Computed values

Q: What does DFT-HSE06 give for BCdO₃Tl in P2₁3?
A: The volume of the unit cell (Z = 4) is 397.7 Å³.

Q: What does DFT-PBEsol give for Cu₂Pt in I4₁/amd?
A: The volume of the unit cell is 303.6 Å³, the number of formula units Z is 8 and the volume per atom is 12.65 Å³.

Q: What does r2SCAN+U+rVV10 give for MnO₃Sc in R3m?
A: The volume of the unit cell (hexagonal axes) is 165.9 Å³, the number of atoms in the cell is 15 and the volume per atom is 11.06 Å³.

Q: What does DFT-r2SCAN give for magnesium germanium nitride in P2₁/c?
A: The volume of the unit cell (16 atoms) is 197.6 Å³.

Task: estimate the PET-OMat-S (machine-learned potential) result for Au₂CoIn₂ in P-3m1.
Answer: volume of the unit cell (5 atoms) 101.8 Å³

Task: estimate the DFT-PBE result for CrFeO₆W in Cmmm.
Answer: volume of the unit cell (36 atoms) 383.4 Å³

Task: estimate the r2SCAN+rVV10 result for FeNaSe₂ in I-42d.
Answer: volume of the unit cell 413.3 Å³ and number of formula units Z 4

Task: estimate the optB88-vdW result for CdSnO2 in P4/nmm.
Answer: volume of the unit cell (8 atoms) 139.8 Å³

Q: What does DFT-PBEsol give for HfSi₈Ta₂Ti in Cm?
A: The volume of the unit cell is 356.4 Å³ and the number of formula units Z is 2.

Q: What does PET-MAD-S 1.6 (machine-learned potential) give for pirquitasite (silver zinc tin sulfide) in I-4?
A: The volume of the unit cell (16 atoms) is 368.3 Å³.

Q: What does SOGGA give for F₆GaW in F-43m?
A: The volume of the unit cell is 558.8 Å³, the number of atoms in the cell is 32 and the volume per atom is 17.46 Å³.

Q: What does SevenNet-0 (machine-learned potential) give for Al₆As₃GaN₄ in R3m (remark: doubtful: it relaxed to a cell whose proportions differ from the given one's by over 8%)?
A: The volume of the unit cell (hexagonal axes, Z = 3) is 612.5 Å³.

Task: estimate the MACE-MPA-0 (machine-learned potential) result for Mg4Au4GaSn3 in P-43m.
Answer: volume of the unit cell (Z = 1) 269.4 Å³

Q: What does rMS-RPBEl give for Bi₂GaSn in Fm-3m?
A: The volume of the unit cell is 428.3 Å³ and the number of atoms in the cell is 16.

Task: estimate the r2SCAN+rVV10 result for CaCl₆Cs₂Sn in P4.
Answer: volume of the unit cell 323.0 Å³, number of atoms in the cell 10 and volume per atom 32.30 Å³

Task: estimate the DFT-r2SCAN result for FeCoIr2 in Fm-3m.
Answer: volume of the unit cell 213.9 Å³ and number of atoms in the cell 16